Calculated properties

According to PBEsol, BaSrPtSi [R3m, #160] has a unit-cell volume (hexagonal axes) of 401.2 Å³ and a number of atoms in the cell of 12.
At the PBEsol level, bismuth cobaltite (BiCoO3) [R3m, #160] (remark: doubtful) shows a unit-cell volume (hexagonal axes) of 168.2 Å³ and a number of atoms in the cell of 15.
According to r2SCAN, Zr4TiSiSb2 [I4/mcm, #140] has a unit-cell volume (32 atoms) of 646.4 Å³.
According to PBE+D3(BJ), titanium tetrafluoride (TiF4) [I4/mmm, #139] (remark: doubtful) has a unit-cell volume (10 atoms) of 129.5 Å³ and a volume per atom of 12.95 Å³.
At the r2SCAN+D3(BJ)-ATM level, Sr2CaTi3O9 [P4/mmm, #123] shows a unit-cell volume of 175.3 Å³, a number of atoms in the cell of 15 and a volume per atom of 11.69 Å³.
At the SevenNet-0+D3(BJ) (machine-learned potential) level, AlInGa2O6 [P-3m1] shows a unit-cell volume of 107.9 Å³ and a number of atoms in the cell of 10.
At the EAM (force field) level, W3Fe [R-3m, #166] shows a unit-cell volume (hexagonal axes) of 178.6 Å³ and a number of formula units Z of 3.
According to r2SCAN, K2Se5 [C2/m] has a unit-cell volume of 408.7 Å³ and a number of formula units Z of 2.
According to PET-OMat-S+D3(BJ) (machine-learned potential), Sr2OsH6 [Fm-3m] has a unit-cell volume (Z = 4) of 430.8 Å³.
According to PET-OMat-S (machine-learned potential), Mn3Fe2Co2 [Fmmm] has a unit-cell volume (Z = 4) of 315.7 Å³.
According to PET-OMat-S (machine-learned potential), YPtAl [P-62m, #189] has a unit-cell volume (9 atoms) of 179.2 Å³.
According to r2SCAN, TaNi2Ru [P4/mmm] has a unit-cell volume (4 atoms) of 51.48 Å³.